DFT results

TPSS predicts that TiIrSi2 (Pmc21) has a cell volume (Z = 2) of 112.3 Å³.
r2SCAN predicts that HfSn3O8 (P-4m2) has a cell volume of 136.2 Å³ and a number of atoms in the cell of 12.
PET-OMat-S (machine-learned potential) gives Sc2TaNbRu4Si4 (Pm) a cell volume (12 atoms) of 185.6 Å³.
PBEsol predicts that Al₄PAs₃ (Amm2) has a cell volume of 356.4 Å³ and a number of atoms in the cell of 16.
r2SCAN+rVV10 gives Cs₃AlCl₆ (Fm3̄m) a cell volume of 1330 Å³ and a number of atoms in the cell of 40.
HSE06 gives ZrGa3 (I4/mmm) a cell volume (8 atoms) of 138.2 Å³.
PBEsol gives HfNi₂Cu (P4/mmm) a cell volume of 52.51 Å³ and a number of atoms in the cell of 4.
r2SCAN gives SrGa₂GeSiO₈ (P2₁/c) a cell volume (52 atoms) of 740.5 Å³ and a volume per atom of 14.24 Å³.
rigid-ion Morse (force field) predicts that Ba₃SiO₅ (P4̄3m) has a cell volume of 170.5 Å³ and a number of atoms in the cell of 9.
r2SCAN+rVV10 predicts that liberite (Li₂BeSiO₄) has a cell volume (16 atoms) of 139.8 Å³.
r2SCAN predicts that CsMnN2 (Cmce) has a cell volume of 606.7 Å³, a number of atoms in the cell of 32 and a volume per atom of 18.96 Å³.
PBEsol gives Rh (R3̄m) a cell volume (hexagonal axes) of 121.7 Å³ and a number of atoms in the cell of 9.